According to r2SCAN+SOC, YScIr(010) surface in Pnma, #62 (12.7 Å thick film) has a surface energy σ of 1.30 J/m2.
At the r2SCAN level, FeSbTe in P2_1/c, #14 shows an elastic modulus c11 of 184 GPa, an elastic modulus c12 of 28.9 GPa, an elastic modulus c13 of 21.8 GPa, an elastic modulus c22 of 192 GPa, an elastic modulus c23 of 24.6 GPa and an elastic modulus c33 of 154 GPa.